When ZnInBi (F-43m, #216) is calculated with r²SCAN+rVV10, the interband contribution to ε2 at 0.5 eV is 448, the interband contribution to ε2 at 0.75 eV is 169, the interband contribution to ε2 at 1 eV is 77, the interband contribution to ε2 at 1.25 eV is 34, the interband contribution to ε2 at 1.5 eV is 18 and the interband contribution to ε2 at 2 eV is 24.
We ran r2SCAN on CaHfZn17 (R3m, #160) and found that its interband contribution to ε2 at 3 eV is 24 and its interband contribution to ε2 at 5 eV is 5.0.
When Ca2Ag3Al2 (C2/m, #12) is calculated with r2SCAN, the interband contribution to ε2 at 0.5 eV is 77, the interband contribution to ε2 at 0.75 eV is 56, the interband contribution to ε2 at 1 eV is 43, the interband contribution to ε2 at 1.25 eV is 25, the interband contribution to ε2 at 1.5 eV is 15 and the interband contribution to ε2 at 2 eV is 10.
When SrMgZn2Ga2 (P-3m1, #164) is calculated with r2SCAN, the interband contribution to ε2 at 0.5 eV is 54, the interband contribution to ε2 at 0.75 eV is 22, the interband contribution to ε2 at 1 eV is 18, the interband contribution to ε2 at 1.25 eV is 15, the interband contribution to ε2 at 1.5 eV is 18 and the interband contribution to ε2 at 2 eV is 27.